crystal & symmetry & functional & result \\
\hline
PbTbCuSe₃ & Pnma & r2SCAN & electron effective mass along [010] 0.46 m_0; electron m* (∥ c) 0.47 m_0; electron effective mass along a 2.1 m_0 \\
La₂MoTe₃O₁₂ & Pnma & r2SCAN & electron effective mass along a 3.6 m_0; electron effective mass along [010] 5.3 m_0; electron m* (∥ c) 15 m_0 \\
Cs3PdH7 & P4/mbm & r2SCAN & electron effective mass in the ab plane 0.55 m_0; electron m* (∥ c) 2.3 m_0 \\
RbSb(AsO4)2 & R-3 & r2SCAN & electron effective mass in the ab plane 0.54 m_0; electron m* (∥ c) 0.96 m_0 \\
BaLaCuCoO5 & P4mm & r2SCAN+U & electron effective mass in the ab plane 0.66 m_0 \\
schafarzikite-type MgSb₂O₄ & - & r2SCAN & electron effective mass in the ab plane 3.6 m_0; electron m* (∥ c) 0.42 m_0 \\
SrAg₂RuF₈ & P2/m & r2SCAN & electron m* (∥ c) 22 m_0 \\
CaThP₂ & R-3m & r2SCAN+rVV10 & electron effective mass in the ab plane 0.29 m_0; electron m* (∥ c) 0.30 m_0 \\
K₃Y₂US₆ & C2/m & r2SCAN+rVV10 & electron effective mass along a 0.40 m_0; electron effective mass along [010] 0.41 m_0; conduction-band effective mass normal to the (001) plane 0.71 m_0 \\
Ag₃SbS₄ & I-42m & r2SCAN & electron effective mass in the ab plane 0.14 m_0; electron m* (∥ c) 0.14 m_0 \\
TlGeVCl₆ & P312 & r2SCAN+U+rVV10 & electron effective mass in the ab plane 3.3 m_0; electron m* (∥ c) 7.0 m_0 \\
AlTaO4 & Pbcn & r2SCAN & electron m* (∥ c) 0.79 m_0; electron effective mass along a 1.3 m_0; electron effective mass along [010] 1.6 m_0 \\
Li₂SrCu₂N₂ & I4₁/amd & r2SCAN & electron effective mass in the ab plane 0.20 m_0 \\
C11H17NO5 & P21 & r2SCAN+rVV10 & electron effective mass in a direction tilted 2 degrees from the a axis 8.7 m_0 \\
Nd₂O₂Se & P-3m1 & r2SCAN & electron effective mass in the ab plane 0.57 m_0; electron m* (∥ c) 0.82 m_0 \\
MnHC₂O₃ & P2₁/c & r2SCAN & electron effective mass along a 1.3 m_0 \\